At the r2SCAN level, Al2Be3O18Si6 (space group #192) shows a per-atom electron population of the occupied Al(3p) states of 0.7, a VBM-referenced center of mass of the occupied Al 3p partial DOS of -4.12 eV, a per-atom electron population of the occupied Si(3p) states of 0.9, a VBM-referenced center of mass of the occupied Si 3p partial DOS of -4.82 eV, a per-atom electron population of the occupied O(2p) states of 5.2 and a VBM-referenced center of mass of the occupied O 2p partial DOS of -3.01 eV.

According to r2SCAN, Au3Sb4V2 (space group #194) has a per-atom electron population of the occupied V(3d) states of 4.1, a centroid of the occupied V 3d PDOS (EF = 0) of -1.62 eV, a per-atom electron population of the occupied Au(5d) states of 9.7, a centroid of the occupied Au 5d PDOS (EF = 0) of -5.04 eV, a per-atom electron population of the occupied Sb(5s) states of 1.7 and a centroid of the occupied Sb 5s PDOS (EF = 0) of -9.79 eV.

At the r2SCAN level, As2CoNb (space group #62) shows a per-atom electron population of the occupied As(4p) states of 3.5 and a centroid of the occupied As 4p PDOS (EF = 0) of -4.16 eV.

At the r2SCAN+U level, Ra2MnGe2O7 (space group P-421m) shows a per-atom electron population of the occupied Mn(3d) states of 5.2, a VBM-referenced center of mass of the occupied Mn 3d partial DOS of -2.07 eV, a per-atom electron population of the occupied Ge(4s) states of 0.5, a VBM-referenced center of mass of the occupied Ge 4s partial DOS of -7.67 eV, a per-atom electron population of the occupied Ge(4p) states of 1.0 and a VBM-referenced center of mass of the occupied Ge 4p partial DOS of -4.67 eV.

At the r2SCAN level, As4SiZn3 (space group #31) shows a per-atom electron population of the occupied Zn(3d) states of 10, a centroid of the occupied Zn 3d PDOS (EF = 0) of -6.71 eV, a per-atom electron population of the occupied Si(3p) states of 2.4, a per-atom electron population of the occupied As(4s) states of 1.7, a centroid of the occupied As 4s PDOS (EF = 0) of -10.50 eV and a per-atom electron population of the occupied As(4p) states of 4.1.

At the r2SCAN level, FeGaNb4 (space group #124) shows a per-atom electron population of the occupied Nb(4d) states of 4.2, a centroid of the occupied Nb 4d PDOS (EF = 0) of -1.94 eV, a per-atom electron population of the occupied Fe(3d) states of 6.7, a centroid of the occupied Fe 3d PDOS (EF = 0) of -2.64 eV, a per-atom electron population of the occupied Ga(4s) states of 1.0 and a centroid of the occupied Ga 4s PDOS (EF = 0) of -7.14 eV.

According to r2SCAN, FeCo5In4 (space group P4/mmm) has a per-atom electron population of the occupied In(5p) states of 2.4 and a centroid of the occupied In 5p PDOS (EF = 0) of -4.01 eV.

According to r2SCAN, AsCaPd2 (space group #62) has a per-atom electron population of the occupied Pd(4d) states of 9.4, a centroid of the occupied Pd 4d PDOS (EF = 0) of -3.13 eV, a per-atom electron population of the occupied As(4s) states of 1.6, a centroid of the occupied As 4s PDOS (EF = 0) of -11.92 eV, a per-atom electron population of the occupied As(4p) states of 4.0 and a centroid of the occupied As 4p PDOS (EF = 0) of -3.99 eV.

At the r2SCAN level, LaPd4Sb (space group #65) shows a per-atom electron population of the occupied Sb(5s) states of 1.5, a centroid of the occupied Sb 5s PDOS (EF = 0) of -10.59 eV, a per-atom electron population of the occupied Sb(5p) states of 3.4 and a centroid of the occupied Sb 5p PDOS (EF = 0) of -4.16 eV.

According to r2SCAN, DyGe2Pt2 (space group #139) has a per-atom electron population of the occupied Dy(5d) states of 2.0, a centroid of the occupied Dy 5d PDOS (EF = 0) of -2.89 eV, a per-atom electron population of the occupied Pt(5d) states of 9.0, a centroid of the occupied Pt 5d PDOS (EF = 0) of -3.92 eV, a per-atom electron population of the occupied Ge(4s) states of 1.3 and a centroid of the occupied Ge 4s PDOS (EF = 0) of -9.87 eV.

At the r2SCAN level, Nb2Ta8Zr (space group #12) shows a per-atom electron population of the occupied Zr(4d) states of 3.2, a centroid of the occupied Zr 4d PDOS (EF = 0) of -1.54 eV, a per-atom electron population of the occupied Ta(5d) states of 4.0, a centroid of the occupied Ta 5d PDOS (EF = 0) of -1.67 eV, a per-atom electron population of the occupied Nb(4d) states of 4.3 and a centroid of the occupied Nb 4d PDOS (EF = 0) of -1.73 eV.

At the r2SCAN+rVV10 level, La3SbSi (space group #65) shows a per-atom electron population of the occupied Sb(5s) states of 1.5, a centroid of the occupied Sb 5s PDOS (EF = 0) of -9.17 eV, a per-atom electron population of the occupied Sb(5p) states of 3.6 and a centroid of the occupied Sb 5p PDOS (EF = 0) of -2.44 eV.